At the r2SCAN level, Si7C [#121] shows a cell volume V of 274.7 Å³, a number of atoms in the cell of 16 and a volume per atom of 17.17 Å³.